Calculations on ZrRh$_{2}$Cu [P4/mmm] with r2SCAN yield a volume per atom of 14.8 Å³/atom.

With r2SCAN+D4, we obtain for half-Heusler HfCoSb [F$\bar{4}$3m] a volume per atom of 18.1 Å³/atom.